Calculated properties

Compound & Space group & Method & Result \\
\hline
Nb$_{7}$NiSc$_{2}$ & P4/mmm, No. 123 & r2SCAN meta-GGA & unit cell volume 181.0 Å³; number of formula units Z 1 \\
AsNa$_{2}$Rb & Fm$\bar{3}$m, No. 225 & r2SCAN meta-GGA & unit cell volume 420.6 Å³; number of formula units Z 4 \\
As$_{7}$Tc$_{3}$ & Im$\bar{3}$m, No. 229 & r2SCAN meta-GGA & unit cell volume 673.2 Å³; number of formula units Z 4 \\
ordered HgS$_{0.5}$Se$_{0.5}$ & P3m1, No. 156 & PET-OMat-S (machine-learned potential) & conventional cell volume (12 atoms) 346.7 Å³; volume per atom 28.89 Å³ \\
AuCa$_{2}$Zn$_{3}$ & R$\bar{3}$m, No. 166 & HSE06 hybrid DFT & unit-cell volume (hexagonal axes) 371.8 Å³; number of atoms in the cell 18 \\
CsCl-type LuHg & Pm-3m & r2SCAN meta-GGA & volume of the unit cell 47.60 Å³; number of formula units Z 1; volume per atom 23.80 Å³ \\
chalcopyrite LiGaTe2 & I-42d & PBEsol+D3 & cell volume (16 atoms) 457.6 Å³ \\
ordered Hf$_{0.5}$Ti$_{0.5}$Si & P2$_{1}$/m, No. 11 & DFT (PBE) & unit cell volume 128.9 Å³; number of atoms in the cell 8 \\